Calculated properties

r2SCAN+rVV10 gives Cu3Sn (Immm) a volume of the unit cell (8 atoms) of 110.5 Å³.
DFT-r2SCAN predicts that Al3FeY10 (P6_3/mmc) has a volume of the unit cell of 767.2 Å³ and a number of formula units Z of 2.